monoclinic C₃H₄Cl₂N₄O₄ (space group No. 9) by r2SCAN+rVV10 → electrons per atom (filled shells, C 2p) 2.3, band centre from the valence band top (filled shells, C 2p) -5.61 eV, electrons per atom (filled shells, H 1s) 0.6, band centre from the valence band top (filled shells, H 1s) -5.20 eV, electrons per atom (filled shells, O 2p) 4.3, band centre from the valence band top (filled shells, O 2p) -4.37 eV
orthorhombic Hf₃Mo₂Pd (space group No. 65) by r²SCAN → plasma frequency 5.06 eV, rms Fermi velocity 4.14 ×10⁵ m/s, resistivity times mean free path 8.80 ×10⁻¹⁶ Ω m², lowest plasma frequency 4.54 eV, highest plasma frequency 5.96 eV, resistivity times mean free path along best axis 6.43 ×10⁻¹⁶ Ω m²
HfSiS (001) [P4/nmm] contact to MgTe₂ (100) [Pa-3] by r2SCAN+rVV10 with HSE06 band edges (remark: this method failed a lab check: a barrier's change between two metals on one substrate) → electron barrier 0.63 eV, hole barrier 1.11 eV
P-31m Ta2N(10-10) on Fm-3m CdF2(110) by r2SCAN+rVV10 → shortest distance across 2.10 Å, interface dipole 0.429 eV
NiPt2Zn (space group P4/mmm), double counting: fixed, kelvin: 600 by PBEsol+DMFT at 600 K with a fixed double counting → magnetic ions' share of the states at the poorer edge of the gap by DMFT, taken as 0 if there is no gap or a wide band sets it 0.00 %
triclinic C₂₈H₁₆Cu₂FeN₁₂ (space group No. 2) by r2SCAN+rVV10 → field gradient Vzz (Fe) 3.06 ×10²¹ V/m², field gradient's asymmetry (Fe) 0.87, field gradient Vzz (Cu) 9.80 ×10²¹ V/m², field gradient's asymmetry (Cu) 0.67, quadrupole coupling size (Cu) 52.1 MHz, highest NQR line (Cu) 28.0 MHz
Mg3Se2S (space group Cc), F on S's site by r2SCAN+rVV10 with HSE06 band edges → transition level above valence band (+1/0) 3.06 eV, transition level below conduction band (+1/0) 0.79 eV, transition level above valence band (0/-1) 3.51 eV, transition level below conduction band (0/-1) 0.34 eV
triclinic K₂ReBrCl₆ (space group No. 1) by r2SCAN+rVV10 → electron mass (at 3° from a) 1.3 m_e, electron mass (at 13° from the normal to the ab plane) 4.7 m_e
rhombohedral ScTiP₂ (space group No. 166) by r²SCAN → lowest optical phonon at the zone centre (negative if imaginary) 195.7 cm⁻¹
orthorhombic NaRhZrO₄ (space group No. 74), rhodium vacancy, in the growth that favours it most by r2SCAN with HSE06 band edges (remark: further charges may be stable) → formation energy with Fermi level at valence band top (charge -2) 3.63 eV, formation energy with Fermi level at valence band top (charge -3) 4.88 eV
orthorhombic CdAl₄As₂Se₄ (space group No. 21), beryllium incorporated on the aluminum sublattice by the study of a defect (r2SCAN+rVV10, against HSE06's band edges) → defect's formation energy in mid-gap, under the growth that favours it 0.67 eV
monoclinic Mg₈PtGe₂ (space group No. 12) by r²SCAN → plasma frequency 3.37 eV, rms Fermi velocity 6.41 ×10⁵ m/s, resistivity times mean free path 29.1 ×10⁻¹⁶ Ω m², lowest plasma frequency 2.94 eV, highest plasma frequency 3.82 eV, resistivity times mean free path along best axis 23.4 ×10⁻¹⁶ Ω m²
rhombohedral MoSeTe (space group No. 160), -1.5% biaxial strain in the (0001) plane by rev-vdW-DF2 → strain normal to the (0001) plane 1.042 %
Dy4NiZn (space group F-43m) by r²SCAN → volume 23.9 Å³ per atom
orthorhombic MoRh₂Co (space group No. 25) by r²SCAN → net magnetic moment 0.26 μB per atom
tetragonal BaSm₂PdO₅ (space group No. 127), at 600 K by r²SCAN → lattice thermal conductivity (a) 1.8 W/(m K), lattice thermal conductivity (b) 1.8 W/(m K), lattice thermal conductivity (c) 2.1 W/(m K)
monoclinic CrZrN₂ (space group No. 12), spins up-up-down by r²SCAN → net magnetic moment 0.22 μB per atom
orthorhombic Ni₅Sn (space group No. 65), +1% biaxial strain in the (001) plane by LDA → calculated band gap 0.00 eV
CrNbN (space group P4/nmm) by r²SCAN → rms displacement at 298 K (Cr, c) 0.050 Å, rms displacement at 298 K (Cr, perpendicular to c) 0.058 Å, rms displacement at 298 K (Nb, c) 0.054 Å, rms displacement at 298 K (Nb, perpendicular to c) 0.049 Å, rms displacement at 298 K (N, c) 0.063 Å, rms displacement at 298 K (N, perpendicular to c) 0.057 Å
rhombohedral NiRh₂IrAl₄ (space group No. 166) by r²SCAN → density 9.00 g/cm³
trigonal CdTaSbO₆ (space group No. 163) by r²SCAN → hole mass (in the ab plane) 2.7 m_e, hole mass (along c) 2.6 m_e
monoclinic CaLaN₄ (space group No. 5) by r2SCAN+rVV10 → elongation of the equilibrium shape 1, flatness of the equilibrium shape 1.04, share of the equilibrium shape on its main form of face 55 %, mean surface energy of the equilibrium shape 0.884 J/m², formation energy of a 5 nm particle -0.790 eV per atom, sphericity of the equilibrium shape 0.86
tetragonal ScZr₂Ge₂ (space group No. 127) by r²SCAN → electrons per atom (filled shells, Ge 4p) 3.1, band centre from the Fermi level (filled shells, Ge 4p) -2.86 eV
a-Y₂O₃-SiO₂-B₂O₃-Al₂O₃ (26.9 mol% Y₂O₃, 15.4 mol% B₂O₃ and 11.5 mol% Al₂O₃, balance SiO₂) by r2SCAN+rVV10 (remark: a learned potential made the glass; this method failed its lab check; its conductivities tend to be low) → Allen-Feldman thermal conductivity at 300 K 0.738 W/(m K), thermal diffusivity at 300 K 0.348 mm²/s
Cu2MgSnS4 (space group I-42m), holes by r2SCAN + spin-orbit coupling (remark: The undoped crystal's own electrons and holes change the coefficient by 10 μV/K or more up to 10¹⁸ per cm³ at 600 K and up to 10¹⁹ at 900 K, and the second set's often at heavier doping and lower temperature too. Those values, of which some even have their sign reversed, hang on the gap, and on giving electrons and holes the same relaxation time. r2SCAN usually makes a gap too narrow. HSE06 gives these bands a gap of 1.47 eV) → Seebeck coefficient at 600 K (doping 1e+18 per cm³) 626 μV/K, Seebeck coefficient at 600 K (doping 1e+19 per cm³) 512 μV/K, Seebeck coefficient at 600 K (doping 1e+20 per cm³) 320 μV/K, Seebeck coefficient at 600 K (doping 1e+21 per cm³) 151 μV/K
rhombohedral FrOsF₆ (space group No. 148), neutral lithium interstitial defect, 24-atom cell by AM05 → net spin moment of the cell 8 μB, largest spin moment on one atom 2.020 μB
trigonal SnSiO₄ (space group No. 149), P312 order with 12% unlike pairs by rSCAN (remark: doubtful: it includes the strain energy of another functional's geometry) → formation energy -2.22 eV per atom
monoclinic CdHg₂ZnS₄ (space group No. 8), -1.5% uniaxial strain along [100], other dimensions held by LDA → energy relative to the unstrained cell 1.792 meV/atom, uniaxial stress, positive in tension -1.655 GPa
YB2C2 (space group I4/mcm) by r²SCAN → resistivity at 300 K of a square wire 8 nm wide in r2SCAN, with any correction for spin-orbit coupling 34.3 μΩ cm, Drude lifetime of the electrons at 300 K in r2SCAN, with any correction for spin-orbit coupling 10.1 fs, phonon-limited resistivity at 77 K by Ziman's formula in r2SCAN, with any correction for spin-orbit coupling 1.22 μΩ cm, plasma energy in r2SCAN, with any correction for spin-orbit coupling 5.21 eV, rise of the phonon-limited resistivity with temperature at 300 K in r2SCAN, with any correction for spin-orbit coupling 0.478 % per K, ratio of the highest to the lowest resistivity by direction in r2SCAN, with any correction for spin-orbit coupling 1.20
Ru2RhAl3 (space group P4/mmm) by PBEsol → volume 13.2 Å³ per atom
Ba4OF6 (space group P42/nmc) by HSE06 → calculated least direct gap 5.08 eV, density 4.75 g/cm³, energy above competing phases 12 meV/atom
Mg2CdS3 (space group Fdd2), Li on Cd's site by DD-RSH-CAM → transition level above valence band (+1/-1) 1.42 eV, transition level below conduction band (+1/-1) 3.05 eV